DFT results

Task: estimate the r²SCAN result for Na4BiPu3S8 [R-3m] (at 300 K).
Answer: percentage ratio of third-order to harmonic forces under classical thermal sampling 20 and 4ph percentage of the scattering rate of heat-carrying modes 8

Q: What does r²SCAN give for orthorhombic dicalcium silicide [Pnma] (at T = 600 K)?
A: The percentage ratio of third-order to harmonic forces under classical thermal sampling is 25, the 4ph percentage of the scattering rate of heat-carrying modes is 13 and the 100 × κ$_C$/(κ$_P$ + κ$_C$) is 26.

Q: What does r²SCAN give for Nb$_3$B$_4$ [Immm] (at T = 300 K)?
A: The percentage ratio of third-order to harmonic forces under classical thermal sampling is 11, the 4ph percentage of the scattering rate of heat-carrying modes is 3 and the 100 × κ$_C$/(κ$_P$ + κ$_C$) is 0.00.

Q: What does r²SCAN give for V8C7 [P4332] (at 300 K)?
A: The percentage ratio of third-order to harmonic forces under classical thermal sampling is 11 and the 4ph percentage of the scattering rate of heat-carrying modes is 1.

Task: estimate the r²SCAN result for ErBi$_2$O$_4$Br [P4/mmm] (at T = 600 K).
Answer: percentage ratio of third-order to harmonic forces under classical thermal sampling 21, 4ph percentage of the scattering rate of heat-carrying modes 16 and 100 × κ$_C$/(κ$_P$ + κ$_C$) 10

Task: estimate the r²SCAN result for beta-gallia [C2/m] (at T = 600 K).
Answer: percentage ratio of third-order to harmonic forces under classical thermal sampling 20, 4ph percentage of the scattering rate of heat-carrying modes 10 and 100 × κ$_C$/(κ$_P$ + κ$_C$) 7

Task: estimate the r²SCAN result for Li$_3$Sr$_2$TaN$_4$ [Pnnm] (at T = 300 K).
Answer: percentage ratio of third-order to harmonic forces under classical thermal sampling 16, 4ph percentage of the scattering rate of heat-carrying modes 13 and 100 × κ$_C$/(κ$_P$ + κ$_C$) 18

Task: estimate the r²SCAN result for wurtzite boron monophosphide (at T = 300 K).
Answer: percentage ratio of third-order to harmonic forces under classical thermal sampling 10, 4ph percentage of the scattering rate of heat-carrying modes 2 and 100 × κ$_C$/(κ$_P$ + κ$_C$) 0.00

Task: estimate the r2SCAN+rVV10 result for β-tellurium(IV) oxide [Pbca] (at T = 600 K).
Answer: percentage ratio of third-order to harmonic forces under classical thermal sampling 21, 4ph percentage of the scattering rate of heat-carrying modes 15 and 100 × κ$_C$/(κ$_P$ + κ$_C$) 19

Task: estimate the r²SCAN result for AgCuIn$_2$Sn$_2$S$_8$ [Imm2] (at T = 300 K).
Answer: percentage ratio of third-order to harmonic forces under classical thermal sampling 19, 4ph percentage of the scattering rate of heat-carrying modes 13 and 100 × κ$_C$/(κ$_P$ + κ$_C$) 17

Q: What does r²SCAN give for ordered chalcopyrite zinc tin diphosphide (at T = 300 K)?
A: The percentage ratio of third-order to harmonic forces under classical thermal sampling is 17, the 4ph percentage of the scattering rate of heat-carrying modes is 14 and the 100 × κ$_C$/(κ$_P$ + κ$_C$) is 0.00.

Q: What does r²SCAN give for Cu3GeO2(PO4)2 [P21/m] (at 600 K)?
A: The percentage ratio of third-order to harmonic forces under classical thermal sampling is 21.